With r2SCAN+rVV10, we obtain for EuY₂Se₄ [Pnma] a net moment of 0.00 μB/formula unit.